Simulation summary

crystal, space group, method, result, experiment
K2NbVS4, #51, r2SCAN+rVV10, density 3.71 g/cm³; energy above competing phases 98 meV/atom; cohesive energy 4.55 eV/atom, -
ordered Sr0.5Ca0.5CoN, #47, r²SCAN, density 4.68 g/cm³; cohesive energy 4.45 eV/atom, -
Rb2CdSiTe4, #121, r2SCAN+rVV10, density 4.94 g/cm³; energy above competing phases -28 meV/atom; cohesive energy 2.98 eV/atom, -
MgRu, #221, PBE, density 6.78 g/cm³; cohesive energy 3.85 eV/atom; states at Fermi level 1.47 per eV per atom, -
Y6CoTe2, #38, r²SCAN, density 5.81 g/cm³; cohesive energy 4.49 eV/atom; states at Fermi level 0.78 per eV per atom, -
RbIr2B2, I4/mmm, r²SCAN, density 8.44 g/cm³; cohesive energy 5.79 eV/atom; states at Fermi level 0.23 per eV per atom, -
ordered MgIn2.5Ga0.5, #99, PBE, density 5.84 g/cm³; energy above competing phases 21 meV/atom; cohesive energy 2.19 eV/atom; states at Fermi level 0.46 per eV per atom, -
NaTl2TaS4, #40, PBE, density 5.50 g/cm³; energy above competing phases 14 meV/atom; cohesive energy 4.02 eV/atom, -
Li2AgFeCl6, #148, r2SCAN+U, density 3.08 g/cm³; energy above competing phases 3 meV/atom, -
HgSc2S4, Fd-3m, r2SCAN+rVV10, density 4.48 g/cm³; energy above competing phases -6 meV/atom; cohesive energy 4.72 eV/atom, -
Ba4TlSn3, #25, r²SCAN, density 5.68 g/cm³; energy above competing phases 4 meV/atom; cohesive energy 3.27 eV/atom; states at Fermi level 0.44 per eV per atom, -
VI2, #227, r2SCAN+U+rVV10, density 5.19 g/cm³, "VI2 (hexagonal, P-3m1): density 5000 kg/m³"
Cr3Si-type Ti3Pt, -, PBE, density 8.76 g/cm³; energy above competing phases -121 meV/atom; cohesive energy 6.00 eV/atom; states at Fermi level 1.30 per eV per atom, -
ordered In0.5Al0.5F2, #127, r2SCAN+rVV10, density 4.50 g/cm³; energy above competing phases 42 meV/atom; cohesive energy 4.85 eV/atom, -
CsCrS2, #166, PBE, density 4.44 g/cm³; energy above competing phases 42 meV/atom; cohesive energy 3.59 eV/atom, -
Cs3Gd(PO4)2, #4, r²SCAN, density 4.54 g/cm³; energy above competing phases -29 meV/atom; cohesive energy 5.30 eV/atom, -
ScWC2, #194, PBEsol, density 9.67 g/cm³; states at Fermi level 0.72 per eV per atom, -
BaSe, #194, r2SCAN+rVV10, density 5.04 g/cm³; cohesive energy 4.79 eV/atom, "BaSe (B1, Fm-3m): density 5.02 g/cm³; BaSe (Fm-3m): cohesive energy 800 kJ/mol, or 4.15 eV per atom (heats of formation)"
double perovskite Ba2YTaO6, #225, r2SCAN+rVV10, density 7.09 g/cm³; energy above competing phases -92 meV/atom; cohesive energy 6.97 eV/atom, -
CuReO4, #82, r²SCAN, density 3.83 g/cm³; energy above competing phases 37 meV/atom; cohesive energy 5.20 eV/atom, CuReO4 (phase not stated): density 5.7 g/cm³
DyWB4, #55, r²SCAN, density 10.21 g/cm³; energy above competing phases -47 meV/atom, -
ScS, #194, PBEsol, density 3.684 g/cm³; mean distance to the nearest neighbour 2.595 Å; lattice constant a 3.546 Å; lattice constant c 6.375 Å; mean distance from the S site to its 6 nearest neighbours 2.595 Å, "ScS (NaCl type, Fm-3m): density 3.66 g/cm³ (298 K)"
K4V13O8F14, #65, r2SCAN+U, density 4.09 g/cm³; energy above competing phases 37 meV/atom, -
Hg2TiSe2, P-3m1, r2SCAN+rVV10, density 8.34 g/cm³; energy above competing phases 20 meV/atom; cohesive energy 3.12 eV/atom; states at Fermi level 0.11 per eV per atom, -